Calculated properties

Crystal, Space group, Method, Result
InGa₁₀N₁₁, Imm2, r²SCAN, mass density 6.23 g/cm³; signed distance to the hull of all other phases (positive above) 24 meV atom⁻¹; cohesive energy Ec 4.37 eV/atom
HfZr₂N₄, Pnma, r²SCAN, mass density 8.25 g/cm³; signed distance to the hull of all other phases (positive above) 78 meV atom⁻¹; cohesive energy Ec 7.02 eV/atom
Mo₂Sb₃P₂, P1̄, r2SCAN+rVV10, mass density 6.82 g/cm³; signed distance to the hull of all other phases (positive above) 81 meV atom⁻¹; cohesive energy Ec 4.26 eV/atom; N(EF) 0.25 per eV per atom
AlHF₂, Cc, r²SCAN, mass density 2.70 g/cm³; cohesive energy Ec 4.49 eV/atom